{"compound": "Zr2BN", "space_group": "Cmcm, orthorhombic", "method": "r2SCAN", "phonon-limited resistivity at 300 K along the most conductive direction (r2SCAN, with any spin-orbit correction) [μΩ-cm]": 25.67}
{"compound": "Be16BC7", "space_group": "P4/mmm, tetragonal", "method": "r2SCAN", "phonon-limited resistivity at 300 K along the most conductive direction (r2SCAN, with any spin-orbit correction) [μΩ-cm]": 32.37}
{"compound": "Zr2N", "space_group": "P42/mnm, tetragonal", "method": "r2SCAN", "phonon-limited resistivity at 300 K along the most conductive direction (r2SCAN, with any spin-orbit correction) [μΩ-cm]": 15.55}